First-principles data

* monoclinic ordered InP0.375As0.25Sb0.375 in Cm, monoclinic, neutral point defect V_Sb (site 3 of 3), 48-atom cell: r²SCAN (remark: doubtful) total magnetization of the cell 0.128 μB, highest spin magnetic moment among all atomic sites 0.036 μB
* monoclinic NaSbP2S6 in P21, monoclinic: r²SCAN (remark: signs depend on the cell's orientation) r22^el -5.25 pm/V, r12^el -0.94 pm/V, r61^el -0.90 pm/V, r52^el 0.59 pm/V, r41^el 0.57 pm/V, r43^el -0.24 pm/V
* 4H-SiC, Si_C–Ga_Si pair: HSE06 (remark: Ga_Si–Si_C(+5) can rearrange into a lower defect; Ga_Si–Si_C(+5) may not be converged; Ga_Si–Si_C can rearrange into a lower defect) E_b (positive means attraction) for Ga_Si (q = 0) + Si_C (q = +1) + 4 h⁺ ⇌ (Ga_Si–Si_C) (q = +5) 1.43 eV
* orthorhombic Y6Ni2Sb in Immm, orthorhombic: r²SCAN optical dielectric constant (real part, 633 nm) -0.51, ε_2 at 633 nm 15
* orthorhombic ordered Ba0.5Sr0.5CuO2 in Amm2, orthorhombic: r²SCAN+U ΔE_hull 21 meV per atom, density 5.59 g/cm^3
* LaIr2GaSi in P4/nmm, (001) surface, ending in half a plane of La over Si: r²SCAN work function Φ 2.29 eV
* MgCdBe2S4 in Pc: r²SCAN+rVV10 magnetization M 0.00 Bohr magnetons per atom
* rhombohedral CsRbSn2O3 in R-3m, rhombohedral, at 1.5 GPa: r²SCAN lowest ω_opt(Γ) (< 0 if imaginary) 58.52 cm^-1
* La4GeP2 in Cmcm: r²SCAN+rVV10 K_0 60 GPa
* trigonal LiBiSnCl6 in P-31c, trigonal: r²SCAN+rVV10 in-plane electron effective mass m*_ab 1.2 m0, m_e*[001] 0.72 m0
* orthorhombic Y2TeS2 in Immm, orthorhombic, electrons in the conduction band: HSE06 with spin–orbit coupling Seebeck coefficient at 300 K and a carrier concentration of 1e+18 cm⁻³ -473 μV K⁻¹, Seebeck coefficient at 300 K and a carrier concentration of 1e+19 cm⁻³ -286 μV K⁻¹, Seebeck coefficient at 300 K and a carrier concentration of 1e+20 cm⁻³ -142 μV K⁻¹, Seebeck coefficient at 300 K and a carrier concentration of 1e+21 cm⁻³ -55 μV K⁻¹
* rhombohedral V6MoSe14 in R3, rhombohedral: r²SCAN+D4 interlayer sliding barrier 1.30 meV/Å²